Computed values

Calculations on Pm-3m MgPd(111) on R-3m As(0001) with r2SCAN+rVV10 yield a work of separation of 1.36 J m-2, a d_min (film–substrate) of 2.44 angstrom and a ΔΦ (film relative to the substrate) of 0.02 eV.

Calculations on hexagonal AgScTe2 in P63mc, #186 (temperature: 900, bands: hse06, carriers: electrons, doping: 19) with strained cells' levels (r2SCAN, without spin-orbit coupling) yield a deformation potential constant E1 for electrons of 1.2 eV.